Simulation summary

crystal & space group & functional & elastic constant (C44) [GPa] & elastic constant (C55) [GPa] & elastic constant (C66) [GPa] \\
\hline
Ga$_{3}$Zr$_{2}$Mg$_{3}$ & Pmmm, #47 & r²SCAN & 67.1 & 70.3 & 69.3 \\